Simulation summary

At the r2SCAN+rVV10 level, Mn2Ni (Immm) shows a cell volume V (Z = 2) of 77.22 Å³ and a volume per atom of 12.87 Å³.